Calculated properties

a-As$_{22}$Sb$_{34}$Se$_{44}$ (at.%) by r2SCAN+rVV10 (remark: a learned potential made the glass) -> density 5.16 g/cm3
ordered Na$_{0.5}$Li$_{0.5}$GaSi$_2$O$_6$ (C2) by r²SCAN -> density 3.81 g/cm3, decomposition energy (negative if stable) 10 meV per atom, crystal binding energy relative to isolated atoms 5.75 eV/atom
O$_5$PaV (Pnma) by r2SCAN+rVV10 -> density 4.35 g/cm3, decomposition energy (negative if stable) 29 meV per atom, crystal binding energy relative to isolated atoms 6.89 eV/atom
MoSSe$_3$Te$_2$W$_2$ (P1), ordering with P1 symmetry, 38% of pairs unlike by HSE06+D3 -> density 8.488 g/cm3, mean nearest-neighbor separation 2.517 Å, a 6.643 Å, unit-cell edge length b 7.031 Å, c-axis lattice parameter 8.767 Å
CrO$_7$ScTa (Ima2) by r2SCAN+rVV10 -> density 4.69 g/cm3, decomposition energy (negative if stable) 87 meV per atom, crystal binding energy relative to isolated atoms 6.34 eV/atom
Ba$_2$S$_2$Se$_2$Zr (Pnma) by r²SCAN -> density 4.28 g/cm3, decomposition energy (negative if stable) 146 meV per atom, crystal binding energy relative to isolated atoms 5.01 eV/atom
MgO by r2SCAN+U -> density 3.60 g/cm3; vs observed: density = 3.58 g/cm³ (periclase, 298 K)
a-Ge$_{31}$As$_{11}$Sb$_{16}$Se$_{42}$ (at.%) by r2SCAN+rVV10 (remark: a learned potential made the glass) -> density 4.96 g/cm3